[BEEF-vdW] Y5Si2O12 (space group C2/m): unit cell volume = 474.2 Å³, number of formula units Z = 2